Computed values

Task: estimate the r²SCAN result for a (110)-oriented surface of Sr2Ge3O8 (C2/m) (top layer O, then O and SrGe).
Answer: O surface-atom displacement along the outward normal, referenced to the slab center 0.32 Å

Q: What does r²SCAN give for crystalline CuV on amorphous Al2O3 with 7 O/nm² between them (remark: a learned potential made the glass)?
A: The workfunction of the detached gate metal is 4.462 eV and the unrelaxed work of adhesion is 1.582 J m-2.

Task: estimate the r²SCAN+U result for Sr2NdCu2GaO7 (Ima2).
Answer: maximum atomic-sphere spin moment excluding 4f moments 0.60 Bohr magnetons, average spin splitting within 1 eV below the valence band maximum 0.006 eV, mean spin-splitting energy over the first 1 eV of the unoccupied bands 0.001 eV and energy difference E_non-AM − E_AM between the most stable non-altermagnetic and altermagnetic orders 0.0 meV per magnetic atom

Task: estimate the GGA-PBEsol result for TiMo3 (Fm-3m).
Answer: electronic DOS in a window of about ±0.2 eV centered on the Fermi energy 0.778 states/eV per atom, mean carrier speed at the Fermi energy 5.839 10⁵ m/s, G_Hill 75.58 GPa, aggregate Young's modulus Y (VRH) 205.0 GPa, c11 383.7 GPa and c12 164.5 GPa